PBEsol+DMFT run on tetragonal Nb3CoFe2 in P4/mmm finished: electronic specific-heat coefficient γ = 66.60 mJ/(mol K²)